DFT results

compound & space group & method & result \\
\hline
CrB-type ZrNi & - & vdW-DF-cx & cell volume V 129.9 Å³; number of atoms in the cell 8 \\
Cs2SnSbAs & Ima2 & r²SCAN & cell volume V (Z = 4) 890.0 Å³; volume per atom 44.50 Å³ \\
hcp Ru & P63/mmc & DFT-LDA & cell volume V 26.25 Å³; number of atoms in the cell 2; volume per atom 13.13 Å³ \\
cubic Na$_{16}$WMo$_7$O$_{32}$ & P-43m, cubic & r²SCAN & cell volume V 745.9 Å³; number of formula units Z 1; volume per atom 13.32 Å³ \\
Li3GeF7 & Cm & r²SCAN & cell volume V (22 atoms) 252.8 Å³ \\
monoclinic CdHgZn$_2$Se$_4$ & Pm, monoclinic & DFT-LDA & cell volume V 197.6 Å³; number of atoms in the cell 8 \\
monoclinic Ba$_3$SrCa$_2$Pd$_3$Ag$_3$ & C2, monoclinic & GGA-PBEsol & cell volume V 681.5 Å³; number of atoms in the cell 24 \\
monoclinic CsSr$_4$YAs$_4$ & Cc, monoclinic & r²SCAN & cell volume V 2665 Å³; number of atoms in the cell 80 \\
rhombohedral ScCdInO$_4$ & R3m, rhombohedral & MACE-MPA-0+D3(BJ) (machine-learned potential) & cell volume V (hexagonal axes) 292.7 Å³; number of atoms in the cell 21 \\
tetragonal Li$_4$MoO$_5$ & I4/m, tetragonal & r²SCAN & cell volume V (20 atoms) 172.2 Å³ \\
tetragonal Ca$_2$AuSb & P4/mmm, tetragonal & r²SCAN+rVV10 & cell volume V 102.7 Å³; number of atoms in the cell 4; volume per atom 25.67 Å³ \\
tetragonal La$_3$Co$_2$Si$_2$N$_3$ & I4/mmm, tetragonal & PET-OMat-S (machine-learned potential) & cell volume V (Z = 2) 319.0 Å³ \\
rhombohedral TaBSe & R-3m, rhombohedral & r²SCAN+D4 & cell volume V (hexagonal axes) 273.1 Å³; number of atoms in the cell 18 \\
orthorhombic NaCu$_3$ZrTe$_2$S$_2$ & Cmm2, orthorhombic & GGA-PBEsol & cell volume V 406.3 Å³; number of formula units Z 2 \\
fluorite-type AuGa$_2$ & - & DFT-LDA & cell volume V 220.4 Å³; number of formula units Z 4; volume per atom 18.37 Å³ \\
monoclinic In$_3$Al$_3$As$_2$Sb$_4$ & Cm, monoclinic & PET-OMat-S (machine-learned potential) & cell volume V 740.6 Å³; number of atoms in the cell 24; volume per atom 30.86 Å³ \\
zinc-blende CdS & F-43m & r²SCAN & cell volume V (Z = 4) 203.4 Å³; volume per atom 25.43 Å³ \\
monoclinic ZrTiCoNiGe$_2$ & Pm, monoclinic & GGA-PBEsol & cell volume V (Z = 2) 171.7 Å³; volume per atom 14.31 Å³ \\
monoclinic NaAsS$_2$ & Cc, monoclinic & r²SCAN+rVV10 & cell volume V (16 atoms) 367.2 Å³ \\
tetragonal Cu$_2$CdSnTe$_4$ & I-42m, tetragonal & GGA-PBEsol & cell volume V (16 atoms) 470.9 Å³; volume per atom 29.43 Å³ \\
trigonal CdZnS$_2$ & P3m1, trigonal & Stillinger-Weber (force field) & cell volume V (4 atoms) 88.64 Å³ \\
cubic Ca$_4$S$_3$Se & Pm-3m, cubic & PET-MAD-S 1.6+D3(BJ) (machine-learned potential) & cell volume V 188.0 Å³; number of formula units Z 1 \\
cubic NaIn$_2$CrF$_6$ & Fm-3m, cubic & PBE+U & cell volume V 632.8 Å³; number of formula units Z 4 \\
tetragonal WCu$_4$ & I4/mmm, tetragonal & PET-MAD-S 1.6 (machine-learned potential) & cell volume V 123.9 Å³; number of atoms in the cell 10 \\